| Crystal | Symmetry | Case | Functional | Remark | Result |
|---|---|---|---|---|---|
| Co$_{4}$AgFe | Pmm2, No. 25 | - | MACE-MPA-0 (machine-learned potential) | - | E$_{f}$ 0.18 eV per atom |
| glassy Si$_{67}$H$_{23}$N$_{10}$ (2.330 g/cm3) | - | - | r2SCAN with HSE06's shift | a learned potential made the glass; this method failed a lab check: refractive index | refractive index at a wavelength of 633 nm 3.693 |
| Cs$_{3}$KMg$_{2}$Cl$_{8}$ | P$\bar{3}$m1, No. 164 | - | r2SCAN+rVV10 shifted to the HSE06 gap | - | direct absorption onset at α = 1 μm⁻¹ 6.50 eV; computed absorption onset energy minus bandgap 0.07 eV; direct absorption onset at α = 10 μm⁻¹ 7.54 eV; direct absorption coefficient at 589 nm 0.00 per μm; η$_{max}$ of an ideal 0.5 μm thick solar cell (direct transitions only) 0.0 % |
| cesium dithionate | P6$_{3}$mc, No. 186 | - | r2SCAN meta-GGA | without LO-TO splitting | highest-frequency Γ mode without LO–TO splitting 1232 1/cm |
| Nb3Au | P4/mmm | - | r2SCAN meta-GGA | - | imaginary part of the interband dielectric function at 0.5 eV 84; imaginary part of the interband dielectric function at 0.75 eV 52; imaginary part of the interband dielectric function at 1 eV 45; imaginary part of the interband dielectric function at 1.25 eV 44; imaginary part of the interband dielectric function at 1.5 eV 35; imaginary part of the interband dielectric function at 2 eV 24 |
| Li$_{7}$PtO$_{6}$ | R3, No. 146 | - | r2SCAN meta-GGA | - | Pt-site μ$_{spin}$ magnitude (incl. SOC) 0.15 Bohr magnetons; net spin moment μ$_{S}$ from a spin-orbit calculation 0.47 μB per formula unit |
| Pb4CGe3 | Amm2 | - | HSE06 hybrid DFT | - | lowest optical-branch frequency at the BZ center (negative for an imaginary mode) 26.53 1/cm |
| La$_{5}$SnBi$_{4}$ | I4/m, No. 87 | - | r2SCAN+rVV10 | - | unscreened free-carrier plasma energy ħω_p 2.44 eV; minimum unscreened plasma energy over polarizations 2.23 eV; energy of the lowest-lying plasmon 9.55 eV; total solar absorptance of an opaque surface 61 %; luminous transmittance T$_{lum}$ for a 10 nm thin film 43 %; width of the photon-energy range with hyperbolic dispersion 0.00 eV |
| Ni9PtGe2 | P4/mmm | - | r2SCAN meta-GGA | - | principal EFG component V$_{zz}$ at the Ge site -0.51 ×10²¹ V/m²; EFG asymmetry parameter η at the Ge site 0.00; absolute value of the nuclear quadrupole coupling constant of germanium 2.40 MHz; highest Ge NQR frequency 0.401 MHz |
| TlPbIrO$_{4}$ | Imma, No. 74 | - | r2SCAN meta-GGA | - | reflectivity (450 nm) 20 %; reflectivity (550 nm) 18 %; reflectivity (633 nm) 15 %; reflectivity (650 nm) 14 % |
| NaCaUCl$_{6}$ | P$\bar{3}$1c, No. 163 | - | r2SCAN+U | - | volume per atom 29.2 Å³ per atom |
| GdY7O12 | I212121 | - | r2SCAN meta-GGA | - | onset of opposite-spin states below the top of the valence band 0.16 eV; energy of the other spin channel's band edge above the conduction band minimum 0.05 eV |
| Rb$_{2}$RhCo$_{2}$S$_{4}$ | Fmmm, No. 69 | - | PET-OMat-S (machine-learned potential) | - | volume per atom 23.6 Å³ per atom |
| GdIrGe$_{2}$ | Immm, No. 71 | 193Ir Mössbauer effect | r2SCAN meta-GGA | - | chemical isomer shift of Ir relative to iridium metal 0.17 mm/s |
| Sr$_{2}$P$_{6}$O$_{17}$ | P2$_{1}$, No. 4 | - | r2SCAN meta-GGA | - | P 3p orbital occupancy per atom 1.2; centroid of the occupied P 3p PDOS (E$_{VBM}$ = 0) -5.77 eV; O 2p orbital occupancy per atom 5.0; centroid of the occupied O 2p PDOS (E$_{VBM}$ = 0) -2.79 eV |
| NbWRuC$_{3}$ | Amm2, No. 38 | - | HSE06 hybrid DFT | - | computed bandgap 0.00 eV |